formula	case	method	remark	result
Ti2AlC(0001) (P63/mmc)/InGaP2(112) (P-4m2) [zincblende (110)] Schottky contact	-	r2SCAN+rVV10 with HSE06 band edges	this method failed a lab check: a barrier's change between two metals on one substrate	Ec − EF at the interface 0.65 eV; EF − Ev at the interface 1.13 eV
Si→Sn substitution at the CoSi2(110)/Si(110) junction interface	1.59×10¹⁴ cm⁻²	r²SCAN	an idealized interface; this method failed its lab check	Schottky barrier height for electrons 0.29 eV; φB,p 0.49 eV